First-principles data

Within r2SCAN+U, jarosite (KFe₃S₂O₁₄H₆) is found to have a magnitude of C_Q(S) of 2.88 MHz and a highest nuclear quadrupole resonance frequency of sulfur of 1.44 MHz. Within r2SCAN, tetragonal AlGa₂Zr₂ (P4/mbm) is found to have a magnitude of C_Q(Ga) of 20.8 MHz, a highest nuclear quadrupole resonance frequency of gallium of 10.7 MHz, a V_zz(Al) of -0.32 ×10²¹ V/m², an electric field gradient asymmetry η at the aluminum nucleus of 0.00, a magnitude of C_Q(Al) of 1.13 MHz and a highest nuclear quadrupole resonance frequency of aluminum of 0.338 MHz. Within r2SCAN, V2Co2Au (P4/mbm) is found to have a magnitude of C_Q(Co) of 27.2 MHz and a highest nuclear quadrupole resonance frequency of cobalt of 5.82 MHz. Within r2SCAN+U, triclinic Ir₃CuBa₂O₁₂ (P1̄) is found to have a magnitude of C_Q(Cu) of 62.5 MHz and a highest nuclear quadrupole resonance frequency of copper of 31.5 MHz.